compound, symmetry, system, method, Eb of the most loosely bound Cu atom [eV], partial atomic volume of the most easily extracted copper atom [Å3], change in total magnetization of the cell upon extraction of one copper atom [Bohr magnetons]
CuZr2S4, Fd-3m, element: Cu, r²SCAN+rVV10, 0.06, 0.5, 0.00